* cubic Ru₂HfGe (Fm3̄m): G0W0 from HSE06 with spin-orbit coupling inversion energy by G0W0 (negative if inverted) 0.46 eV, margin of the class by G0W0 0.46 eV